First-principles data

With HSE06, we obtain for Na2BeSiO4 in I-4 a calculated band gap of 6.66 eV.